Simulation summary

phosphorus trioxide (Cmcm) | r²SCAN+D4 | cell volume 658.0 Å³ | number of formula units Z 4
YScN₂ (P4/mmm) | PBEsol | cell volume 51.32 Å³ | number of atoms in the cell 4